DFT results

We ran r2SCAN+rVV10 on Pt$_3$GeSe$_5$ (Pnma, #62) and found that its unit cell volume is 726.8 Å³ and its number of formula units Z is 4. When the strontium lanthanum cobalt oxide SrLaCo$_2$O$_5$ (P4/mmm, #123) is calculated with SevenNet-l3i5 (machine-learned potential), the unit cell volume (9 atoms) is 119.2 Å³. We ran optB86b-vdW on pyrite-type OsSe$_2$ and found that its conventional cell volume (12 atoms) is 215.2 Å³. When CuGeF$_6$ (I4/mmm, #139) is calculated with r²SCAN, the cell volume is 221.3 Å³ and the number of atoms in the cell is 16. When the strontium copper scandium telluride SrCuScTe$_3$ (Cmcm, #63) is calculated with HSE, the unit cell volume (Z = 4) is 670.6 Å³. We ran GGA-PBEsol on GeSi$_2$ (I4/mmm, #139) and found that its unit cell volume (6 atoms) is 95.26 Å³ and its volume per atom is 15.88 Å³. When LuNi4Cd (F-43m) is calculated with BEEF-vdW, the unit-cell volume is 346.8 Å³ and the number of formula units Z is 4. We ran vdW-DF-cx on the zirconium antimonide ZrSb$_2$ (P4/nmm, #129) and found that its cell volume V (Z = 2) is 144.5 Å³ and its volume per atom is 24.09 Å³. When In$_5$GaAs$_3$PSb$_2$ (P1, #1) is calculated with HISS, the volume of the unit cell is 341.1 Å³ and the number of formula units Z is 1. We ran r²SCAN on CaSbF5 (Pbcm) and found that its unit cell volume is 386.7 Å³, its number of formula units Z is 4 and its volume per atom is 13.81 Å³. When cubic Laves phase LuAl2 (Fd-3m) is calculated with HSEsol, the unit-cell volume (24 atoms) is 455.3 Å³. When Pt4AuP (C2/c) is calculated with r²SCAN, the volume of the unit cell (24 atoms) is 388.3 Å³. We ran PET-MAD-S 1.6 (machine-learned potential) on the silver copper selenide AgCu$_3$Se$_2$ (R$\bar{3}$m, #166) and found that its unit cell volume (hexagonal axes) is 307.4 Å³, its number of atoms in the cell is 18 and its volume per atom is 17.08 Å³. We ran HSE on the zirconium molybdenum chromium carbide ZrMoCr$_2$C$_2$ (P4mm, #99) and found that its unit-cell volume (6 atoms) is 69.41 Å³. When the rubidium potassium cadmium arsenide RbKCd$_2$As$_2$ (P$\bar{3}$m1, #164) is calculated with r²SCAN, the cell volume V is 186.0 Å³ and the number of formula units Z is 1. We ran r2SCAN+U on rutile-type MnF$_2$ and found that its unit cell volume is 79.26 Å³ and its number of atoms in the cell is 6. When CdAlSbS (R3m, #160) is calculated with HSE06+D3, the unit cell volume (hexagonal axes) is 314.4 Å³ and the number of atoms in the cell is 12. We ran HSE on SnHgZn2S4 (I-42m) and found that its cell volume V (16 atoms) is 390.9 Å³. When BeGaAsTe (P3m1, #156) is calculated with HSEsol, the volume of the unit cell (Z = 2) is 177.2 Å³ and the volume per atom is 22.15 Å³. We ran r²SCAN on CsCa$_3$SiAs (P$\bar{4}$2$_1$m, #113) and found that its cell volume V (Z = 4) is 810.5 Å³ and its volume per atom is 33.77 Å³. We ran r²SCAN on LiNbSO (C2/m, #12) and found that its volume of the conventional unit cell (Z = 8) is 421.7 Å³ and its volume per atom is 13.18 Å³. When AsTe$_2$ (P$\bar{3}$m1, #164) is calculated with GGA-PBEsol, the unit cell volume (3 atoms) is 80.50 Å³. We ran vdW-DF3-opt2 on the ruthenium oxide RuO$_2$ (Pa$\bar{3}$, #205) and found that its volume of the unit cell (Z = 4) is 113.9 Å³. We ran PBE+D3(BJ) on the tungsten molybdenum selenide WMoSe$_4$ (Pmmn, #59) and found that its unit cell volume (12 atoms) is 237.7 Å³. We ran rev-vdW-DF2 on InZrS3 (P-3m1) and found that its cell volume (Z = 2) is 239.5 Å³. When intermetallic Ti$_2$MoFe (P4/mmm, #123) is calculated with EAM (force field), the conventional cell volume is 61.42 Å³, the number of formula units Z is 1 and the volume per atom is 15.36 Å³. We ran LDA on CoZrSi2 (Pmn21) and found that its unit cell volume (Z = 2) is 109.0 Å³. We ran GGA-PBEsol on intermetallic ZrNiAuAl (P$\bar{6}$m2, #187) and found that its unit cell volume (8 atoms) is 129.4 Å³. When LiSc$_2$HfTiN$_5$ (P4$_1$, #76) is calculated with HSE, the conventional cell volume (Z = 4) is 430.8 Å³. When GePb$_5$C$_5$Sn (Cm, #8) is calculated with LDA, the conventional cell volume is 442.1 Å³, the number of atoms in the cell is 24 and the volume per atom is 18.42 Å³. We ran GGA-PBEsol on VNbN2 (P-6m2) and found that its unit cell volume is 38.24 Å³ and its number of atoms in the cell is 4. We ran MACE-MPA-0 (machine-learned potential) on B1 LaS and found that its unit cell volume is 203.0 Å³ and its number of atoms in the cell is 8.